DFT results

Q: What does r2SCAN+rVV10 give for IrSnTe4 (space group C2/m)?
A: The layer work function is 5.24 eV, the layer thickness between outermost nuclei is 3.38 Å, the layer spacing in the crystal is 5.66 Å and the shortest contact between layers is 3.39 Å.

Task: estimate the r2SCAN+rVV10 result for AlSbSe4 (space group C2/m).
Answer: layer work function 6.19 eV, layer thickness between outermost nuclei 3.15 Å, layer spacing in the crystal 6.19 Å and shortest contact between layers 3.71 Å

Task: estimate the r2SCAN+rVV10 result for TaSbS4 (space group P2/m).
Answer: layer work function 5.49 eV, layer thickness between outermost nuclei 2.87 Å, layer strain when freed 0.0 %, layer spacing in the crystal 5.89 Å and shortest contact between layers 3.48 Å